Calculated properties

MACE-MPA-0 (machine-learned potential) gives La₂GaSi (space group Pmc2₁, orthorhombic) a lowest Γ-point phonon frequency excluding acoustic modes (imaginary reported as negative) of 64.31 1/cm. SevenNet-0 (machine-learned potential) predicts that Ta₂Mo₂GeSi (space group P4mm, tetragonal) has a lowest Γ-point phonon frequency excluding acoustic modes (imaginary reported as negative) of 69.78 1/cm. r2SCAN predicts that ordered PtIn₀.₇₅Al₀.₂₅ (space group I4/mmm, tetragonal) has a lowest Γ-point phonon frequency excluding acoustic modes (imaginary reported as negative) of 23.96 1/cm. r2SCAN gives ZnZrNi2 (space group P4/mmm) (on the lattice of MgZrNi2) a lowest Γ-point phonon frequency excluding acoustic modes (imaginary reported as negative) of 111.6 1/cm. r2SCAN predicts that Al₄PAs₂Sb (space group P4̄2m, tetragonal) (+2.4% uniaxial deformation along [110]) has a lowest Γ-point phonon frequency excluding acoustic modes (imaginary reported as negative) of 94.23 1/cm, a κl,avg (300 K) of 42.72 W m-1 K-1, a basal-plane (⊥ c) lattice thermal conductivity at T = 300 K of 42.21 W m-1 K-1, a phonon thermal conductivity along the c-axis at 300 K of 43.74 W m-1 K-1 and a κl,avg (300 K, no isotope scattering) of 43.73 W m-1 K-1. r2SCAN gives CsKS (space group R3̄m, rhombohedral) a lowest Γ-point phonon frequency excluding acoustic modes (imaginary reported as negative) of 47.48 1/cm, a κl,avg (300 K) of 0.978 W m-1 K-1, a basal-plane (⊥ c) lattice thermal conductivity at T = 300 K of 1.009 W m-1 K-1, a phonon thermal conductivity along the c-axis at 300 K of 0.917 W m-1 K-1 and a κl,avg (300 K, no isotope scattering) of 0.979 W m-1 K-1. PBEsol gives Ir₃Si₂Al (space group P4/mmm, tetragonal) a lowest Γ-point phonon frequency excluding acoustic modes (imaginary reported as negative) of 36.36 1/cm. rVV10 gives C8H10ClNO (space group P-1) a lowest Γ-point phonon frequency excluding acoustic modes (imaginary reported as negative) of 63.43 1/cm. r2SCAN predicts that Ga5N3As2 (space group R3m) (+2% biaxial strain in the (10-10) plane) has a lowest Γ-point phonon frequency excluding acoustic modes (imaginary reported as negative) of 51.81 1/cm. EAM (force field) predicts that TiPt₆Pd (space group P4/mmm, tetragonal) has a lowest Γ-point phonon frequency excluding acoustic modes (imaginary reported as negative) of 66.54 1/cm. r2SCAN predicts that MgAg2ZrSe4 (space group I-42m) has a lowest Γ-point phonon frequency excluding acoustic modes (imaginary reported as negative) of 30.63 1/cm. PBEsol predicts that ScAgO₂ (space group P3m1, trigonal) has a lowest Γ-point phonon frequency excluding acoustic modes (imaginary reported as negative) of -52.78 1/cm, a ⟨ε∞⟩ of 5.892 and a long-wavelength refractive index n∞ averaged over polarisation directions of 2.427. HSE12 gives ZrGe (space group Cmcm, orthorhombic) (biaxially strained by +1.5% in the (001) plane) a lowest Γ-point phonon frequency excluding acoustic modes (imaginary reported as negative) of 99.71 1/cm. HISS predicts that SnSi₅C₆ (space group Pmm2, orthorhombic) has a lowest Γ-point phonon frequency excluding acoustic modes (imaginary reported as negative) of 150.4 1/cm. MACE-MPA-0 (machine-learned potential) predicts that Fe5Ga7 (space group I4mm) has a lowest Γ-point phonon frequency excluding acoustic modes (imaginary reported as negative) of 56.51 1/cm. PET-OMat-S (machine-learned potential) predicts that Pd₄AgCuAl₂ (space group R3̄m, rhombohedral) has a lowest Γ-point phonon frequency excluding acoustic modes (imaginary reported as negative) of 70.18 1/cm.